DFT results

DFT-PBEsol gives Zr2SrBaO6 (I-42m) a mean electronic relative permittivity of 4.817, a long-wavelength refractive index (mean over directions) of 2.195 and a birefringence (extraordinary less ordinary index) of 0.028.
DFT (LDA) predicts that rutile (TiO2) has a mean electronic relative permittivity of 8.097, a long-wavelength refractive index (mean over directions) of 2.845 and a birefringence (extraordinary less ordinary index) of 0.262. In experiments on TiO2 (P42/mnm), the electronic permittivity is 7.37 (rutile, weighted mean over directions), the refractive index is 2.616 (rutile, at 589 nm, lower of two principal indices) and the size of the birefringence is 0.287 (rutile, visible).
DFT-PBEsol gives Ta2O5 (Pmmn) (+4.5% biaxial (001) strain at constant perpendicular cell length) a mean electronic relative permittivity of 5.532 and a long-wavelength refractive index (mean over directions) of 2.352. In experiments on unstrained Ta2O5 (phase not stated), the electronic permittivity is 4.84 (refractive index squared) and the refractive index is 2.24 (single crystal, at 514.5 nm).
DFT-PBEsol gives YK2O6Br (Fm-3m) (remark: doubtful) a mean electronic relative permittivity of 4.327 and a long-wavelength refractive index (mean over directions) of 2.080.
DFT-PBEsol gives BaTeF6 (C2/m) (fixed SrTeF6 cell) (remark: doubtful: a control may not isolate what it is meant to, or may not be quite as described) a mean electronic relative permittivity of 2.258.
DFT-PBEsol predicts that NaKTeBr2Cl4 (C2) has a mean electronic relative permittivity of 3.205 and a long-wavelength refractive index (mean over directions) of 1.790.
DFT-PBEsol gives GaAlCu2Te4 (I-4) (remark: doubtful) a mean electronic relative permittivity of 12.21 and a long-wavelength refractive index (mean over directions) of 3.494.
r2SCAN+D3(BJ)-ATM predicts that In3Cd3P3SeS2 (Cm) (remark: doubtful) has a mean electronic relative permittivity of 7.637 and a long-wavelength refractive index (mean over directions) of 2.764.
DFT (r2SCAN) gives ZnCd2Mg2S5 (Cm) a mean electronic relative permittivity of 4.701 and a long-wavelength refractive index (mean over directions) of 2.168.
DFT (r2SCAN) predicts that Cs2Rb2TlBr5 (C2) has a mean electronic relative permittivity of 2.727 and a long-wavelength refractive index (mean over directions) of 1.651.
DFT-PBEsol gives InSrP (P3m1) (remark: doubtful) a mean electronic relative permittivity of 12.87, a mean lattice thermal conductivity at 300 K of 4.606 W/(m K), a lattice thermal conductivity across the c axis at 300 K of 5.030 W/(m K), a lattice thermal conductivity along the c axis at 300 K of 3.756 W/(m K), a mean lattice thermal conductivity at 300 K with a single isotope of each element of 4.618 W/(m K) and a long-wavelength refractive index (mean over directions) of 3.587.
DFT-PBEsol predicts that CdSiBr6 (R-3) (remark: doubtful) has a mean electronic relative permittivity of 5.567 and a long-wavelength refractive index (mean over directions) of 2.359.
DFT-PBEsol predicts that CuScSSe (C2/m) (remark: doubtful) has a mean electronic relative permittivity of 11.65 and a long-wavelength refractive index (mean over directions) of 3.414.
HLE16 gives HfBaF6 (R-3m) a mean electronic relative permittivity of 2.113, a long-wavelength refractive index (mean over directions) of 1.454 and a birefringence (extraordinary less ordinary index) of 0.027.
DFT (r2SCAN) predicts that CaSrBaS3 (C2/m) has a mean electronic relative permittivity of 4.455 and a long-wavelength refractive index (mean over directions) of 2.111.
r2SCAN+D3(BJ)-ATM gives SrClBr (R-3m) (+0.5% (11-20) biaxial strain) a mean electronic relative permittivity of 2.924 and a long-wavelength refractive index (mean over directions) of 1.710.
DFT-PBEsol predicts that GeHfO4 (Cmmm) has a mean electronic relative permittivity of 4.770 and a long-wavelength refractive index (mean over directions) of 2.184.
DFT-PBEsol gives BaSrPb4Te6 (C2/m) (-3.6% uniaxial strain along [010], other dimensions held) (remark: doubtful) a mean electronic relative permittivity of 16.25 and a long-wavelength refractive index (mean over directions) of 4.032.